DFT results

Crystal  Symmetry  Theory  Result
NiMn2Ta3  Cmmm  DFT-r2SCAN  unit-cell volume (12 atoms) 170.5 Å³
AuCsO2  Cmcm  DFT-r2SCAN  unit-cell volume (Z = 4) 394.8 Å³; volume per atom 24.68 Å³
NbHf2C3  P-3m1  SevenNet-l3i5 (machine-learned potential)  unit-cell volume (6 atoms) 72.88 Å³; volume per atom 12.15 Å³
SnZnSc2N4  Pm  DFT-PBEsol  unit-cell volume 110.0 Å³; number of formula units Z 1
PdSe2  Pa-3  DFT-HSE06  unit-cell volume (Z = 4) 239.3 Å³
LiLuS2  I41/amd  r2SCAN+D3(BJ)  unit-cell volume 304.1 Å³; number of atoms in the cell 16
NbW  Pm-3m  SCAN  unit-cell volume (2 atoms) 33.33 Å³; volume per atom 16.66 Å³
Rh2BaF12  P-1  rVV10  unit-cell volume 206.7 Å³; number of formula units Z 1